We ran r2SCAN+rVV10 on PtTe2(0001) on top of tetragonal ZrO2(101) and found that its minimum atom–atom distance between film and substrate is 2.95 Å and its interface dipole (ID) is -0.0871 eV.
We ran r2SCAN+rVV10 on Mo(110) on top of InPO4(011) and found that its minimum atom–atom distance between film and substrate is 2.09 Å and its interface dipole (ID) is -1.32 eV.